hexagonal Ni7AuIn4 (#187) | DFT-r2SCAN | volume of the conventional unit cell 174.1 Å³ | number of formula units Z 1
tetragonal TiAg2Al5 (#139) | DFT-r2SCAN | volume of the conventional unit cell (16 atoms) 256.2 Å³
tetragonal Zr10RhSb5 (#97) | DFT-r2SCAN | volume of the conventional unit cell (32 atoms) 695.4 Å³
rhombohedral BaEuF4 (#166) | DFT-r2SCAN | volume of the conventional unit cell (hexagonal axes) 324.4 Å³ | number of formula units Z 3 | volume per atom 18.02 Å³
Er (P63/mmc) | DFT-r2SCAN (remark: doubtful) | volume of the conventional unit cell 65.11 Å³ | number of atoms in the cell 2 | volume per atom 32.55 Å³
monoclinic GeSi2O6 (#5) | PET-MAD-S 1.6 (machine-learned potential) | volume of the conventional unit cell 234.0 Å³ | number of formula units Z 2 | volume per atom 13.00 Å³
AgZn3 (P-6m2) | optB88-vdW | volume of the conventional unit cell (Z = 1) 63.98 Å³
SnSiGe2 (P-4m2) | PET-OMAD-S (machine-learned potential) | volume of the conventional unit cell 98.53 Å³ | number of formula units Z 1
lautite (CuAsS) (Pnma) | DFT-PBEsol | volume of the conventional unit cell 226.3 Å³ | number of formula units Z 4
rhombohedral Ba2PdSe (#166) | DFT (LDA) | volume of the conventional unit cell (hexagonal axes, 12 atoms) 394.5 Å³ | volume per atom 32.88 Å³
AlB2PAs2 (Imm2) | PET-OMat-S (machine-learned potential) | volume of the conventional unit cell (Z = 2) 192.7 Å³ | volume per atom 16.06 Å³
NiAs-type niobium monosulfide (#194) | DFT-r2SCAN | volume of the conventional unit cell (Z = 2) 62.42 Å³
trigonal Zr3AlC2 (#164) | r²SCAN+rVV10 | volume of the conventional unit cell 95.10 Å³ | number of atoms in the cell 6
trigonal NbV5 (#164) | r²SCAN+SOC | volume of the conventional unit cell (6 atoms) 84.41 Å³
trigonal Yb2H3Br (#164) | DFT-PBEsol | volume of the conventional unit cell (6 atoms) 80.61 Å³
tetragonal thallium indium diselenide (#140) | DFT-PBEsol | volume of the conventional unit cell 434.7 Å³ | number of atoms in the cell 16
KCaP (P-62m) | PET-MAD-S 1.6+D3(BJ) (machine-learned potential) | volume of the conventional unit cell (Z = 3) 244.6 Å³
orthorhombic LaPdGa2Si (#44) | r²SCAN+SOC | volume of the conventional unit cell 189.8 Å³ | number of atoms in the cell 10
V3NiPt4 (Pmmm) | DFT-r2SCAN | volume of the conventional unit cell (Z = 1) 111.9 Å³
orthorhombic In2Al2GaSb4As (#44) | r²SCAN+D3(BJ)-ATM+SOC | volume of the conventional unit cell 596.2 Å³ | number of atoms in the cell 20
D019 Fe3Sn | CHGNet 0.3.0 (machine-learned potential) | volume of the conventional unit cell 113.4 Å³ | number of atoms in the cell 8 | volume per atom 14.17 Å³
CoPSe4 (C2/m) | rev-vdW-DF2 | volume of the conventional unit cell (Z = 2) 237.2 Å³
orthorhombic TaNb6Au (#38) | DFT-r2SCAN | volume of the conventional unit cell (Z = 2) 286.2 Å³
monoclinic Ge5SiN8 (#6) | DFT-PBE | volume of the conventional unit cell 173.0 Å³ | number of formula units Z 1 | volume per atom 12.36 Å³